Al3Nb5 [Cmmm, no. 65] by HISS → unit cell volume 271.4 Å³, number of atoms in the cell 16, volume per atom 16.96 Å³
Sn2AgMg [P4/mmm, no. 123] by r2SCAN → unit cell volume (4 atoms) 89.88 Å³
NbWO5 [I4mm] by PET-OMat-S (machine-learned potential) → unit cell volume (14 atoms) 269.9 Å³
InAl3P2AsSb [P1, no. 1] by PET-OMat-S (machine-learned potential) → unit cell volume 198.7 Å³, number of formula units Z 1, volume per atom 24.84 Å³
Mg5Se4Te [R3m, no. 160] by LDA → unit cell volume (hexagonal axes) 801.7 Å³, number of formula units Z 3
Ba2Ge4MoSi3O18 [Pm, no. 6] by r2SCAN → unit cell volume (Z = 1) 387.0 Å³
Ga2Ca3Ge3O12 [Ia-3d, no. 230] by r²SCANh → unit cell volume (Z = 8) 1826 Å³
SrKSb [P63/mmc, no. 194] by r2SCAN → unit cell volume 212.4 Å³, number of atoms in the cell 6
monoclinic fergusonite NbLuO4 by PBEsol → unit cell volume 280.7 Å³, number of formula units Z 4
NbVO5 [P2/m, no. 10] by PET-OMat-S (machine-learned potential) → unit cell volume (14 atoms) 235.3 Å³, volume per atom 16.81 Å³
MoRuHfN3 [I4mm, no. 107] by PBEsol → unit cell volume 127.6 Å³, number of formula units Z 2
zinc-blende ZnS [F-43m, no. 216] by LDA → unit cell volume (Z = 4) 149.6 Å³
SrO [P63/mmc, no. 194] by r2SCAN → unit cell volume 81.24 Å³, number of atoms in the cell 4
SnLa2O [P4/nmm, no. 129] by PBEsol → unit cell volume (8 atoms) 205.2 Å³
Hf4Cu3AgGe8 [I-42m] by PBEsol → unit cell volume 520.2 Å³, number of formula units Z 2
Zr2ThSe3S3 [C2/m, no. 12] by r²SCAN+rVV10 → unit cell volume (36 atoms) 912.2 Å³
BiSbTe3 [R3m, no. 160] by PBE+D3(BJ) → unit cell volume (hexagonal axes) 487.8 Å³, number of formula units Z 3
ZrHfGe2O8 [Cm, no. 8] by SevenNet-l3i5 (machine-learned potential) → unit cell volume 304.3 Å³, number of formula units Z 2
La2CoZrO6 [P4/mmm] by PBEsol → unit cell volume (10 atoms) 125.4 Å³, volume per atom 12.54 Å³
Sn2InBi3Se8 [C2/m, no. 12] by r²SCAN+rVV10 → unit cell volume 793.2 Å³, number of formula units Z 2
MnNbZn4 [F-43m] by r2SCAN → unit cell volume 352.0 Å³, number of atoms in the cell 24
IrRu [P-6m2, no. 187] by PBEsol → unit cell volume 27.41 Å³, number of atoms in the cell 2
Ca2Sb2O2Se3 [C2/m] by OFR2 → unit cell volume (Z = 2) 384.1 Å³
cubic NiP2 by PET-OMat-S (machine-learned potential) → unit cell volume 162.6 Å³, number of atoms in the cell 12
Ni4GeSi [P4mm, no. 99] by vdW-DF3-opt2 → unit cell volume (6 atoms) 70.57 Å³
CdZn3S4 [P3m1] by MACE-MPA-0 (machine-learned potential) → unit cell volume 173.1 Å³, number of formula units Z 1
Sc4AsSe4 [I4/m, no. 87] by r2SCAN → unit cell volume (18 atoms) 405.6 Å³, volume per atom 22.53 Å³
NbSiAs [P4/nmm, no. 129] by PET-OMat-S (machine-learned potential) → unit cell volume 98.59 Å³, number of atoms in the cell 6, volume per atom 16.43 Å³
FeCrGe3 [P-4c2, no. 116] by r2SCAN → unit cell volume 293.6 Å³, number of atoms in the cell 20
SnCu4Co [F-43m, no. 216] by r2SCAN (remark: not the ground state) → unit cell volume 320.8 Å³, number of atoms in the cell 24
ZnSi2PN5 [P21] by r2SCAN → unit cell volume (Z = 2) 191.0 Å³
CdSnTe2 [R-3m, no. 166] by PBEsol → unit cell volume (hexagonal axes) 347.3 Å³, number of atoms in the cell 12, volume per atom 28.94 Å³